Calculated properties

Compound  Space group  Theory  Net magnetic moment [μB/atom]
KMgCrSe$_3$  P2$_1$/m  r2SCAN+rVV10  0.50
ordered Cs$_2$Te$_{0.5}$S$_{2.5}$  P2$_1$/m  r2SCAN  0.00